Simulation summary

We ran OFR2 on WAl₃ (P4/mmm) and found that its conventional cell volume is 61.76 Å³ and its number of atoms in the cell is 4.
We ran r²SCAN on La2InSi2 (Pbam) and found that its conventional cell volume is 512.8 Å³, its number of atoms in the cell is 20 and its volume per atom is 25.64 Å³.
We ran HSE12s on PbRu₂O₆ (P3̄1m) and found that its conventional cell volume is 117.7 Å³ and its number of atoms in the cell is 9.
When Pd6SiSe2 (P-62m) is calculated with PBEsol, the conventional cell volume is 136.9 Å³ and the number of formula units Z is 1.
When GeTiO4 (P21/c) is calculated with MACE-MPA-0 (machine-learned potential), the conventional cell volume is 122.2 Å³ and the number of atoms in the cell is 12.
When Sn₄SSe₂Te (C2/m) is calculated with HISS, the conventional cell volume is 440.8 Å³ and the number of formula units Z is 2.
When LaMg₄Ag₂ (P4₂/mnm) is calculated with r²SCAN, the conventional cell volume (Z = 2) is 322.0 Å³.
When Mg₂Hg₂Te₃Se (Cm) is calculated with HSE06, the conventional cell volume is 522.0 Å³ and the number of formula units Z is 2.
We ran HSE06 on NbRhCoCu (F4̄3m) and found that its conventional cell volume (Z = 4) is 211.3 Å³.
We ran r²SCAN+U on Na₃CoAl₂O₆ (P3̄m1) and found that its conventional cell volume is 112.3 Å³, its number of atoms in the cell is 12 and its volume per atom is 9.360 Å³.
We ran MACE-MPA-0 (machine-learned potential) on Mg₂CdS₂Se (Cmc2₁) and found that its conventional cell volume (24 atoms) is 612.6 Å³.
When Ca3OSe2 (C2/c) is calculated with r²SCAN, the conventional cell volume (48 atoms) is 1122 Å³.